We ran r²SCAN+rVV10 on C7H10CuN2O6 in P-1 and found that its cell volume is 451.9 Å³ and its number of atoms in the cell is 52.

When cerium scandium iodide (CeScI₄) in P2/m is calculated with r²SCAN+rVV10, the unit cell volume (6 atoms) is 223.7 Å³.

We ran GFN1-xTB (tight binding) on the Cu-In compound Cu₇In in Fm3̄m and found that its conventional cell volume (Z = 4) is 475.3 Å³.

We ran r²SCAN on La5Ni6Ga11 in Cmmm and found that its volume of the conventional unit cell (44 atoms) is 804.8 Å³.

We ran SevenNet-0 (machine-learned potential) on TiNbO4 in C2/m and found that its conventional cell volume (Z = 4) is 318.2 Å³.

When CoFe in Pmm2 is calculated with MACE-MPA-0 (machine-learned potential), the cell volume V is 92.78 Å³, the number of formula units Z is 4 and the volume per atom is 11.60 Å³.

We ran PBEsol on double perovskite Ba₂ScTaO₆ and found that its volume of the unit cell is 555.2 Å³, its number of atoms in the cell is 40 and its volume per atom is 13.88 Å³.

When the Co-Pt compound CoPt₃ in Pmmn is calculated with PBEsol, the volume of the unit cell is 112.8 Å³ and the number of formula units Z is 2.

When gallium aluminum phosphide (Ga₃Al₂P₅) in I4̄m2 is calculated with PET-OMAD-S (machine-learned potential), the unit cell volume is 405.1 Å³ and the number of formula units Z is 2.

When InBr (indium(I) bromide) in Pnma is calculated with PBE, the volume of the conventional unit cell is 273.8 Å³ and the number of formula units Z is 4.

We ran r²SCAN on strontium magnesium sulfide (Sr₄MgS₅) in I4/mmm and found that its cell volume V (Z = 2) is 518.6 Å³ and its volume per atom is 25.93 Å³.

We ran PBEsol on RhSe₂ (rhodium diselenide) in P4₂/mnm and found that its volume of the unit cell (6 atoms) is 120.8 Å³.

When potassium bismuth hafnium oxide (KBiHf₂O₆) in Amm2 is calculated with MACE-MPA-0+D3(BJ) (machine-learned potential), the cell volume is 284.9 Å³ and the number of formula units Z is 2.

When the Ti-Sn compound Ti₃Sn in Pm3̄m is calculated with MS2, the unit cell volume (Z = 1) is 70.86 Å³.

When zirconium platinum germanide (ZrPtGe₂) in P4/nmm is calculated with PBEsol, the conventional cell volume (Z = 2) is 135.6 Å³.

We ran PBEsol on TiGe2O6 in C2 and found that its cell volume V (Z = 2) is 274.3 Å³.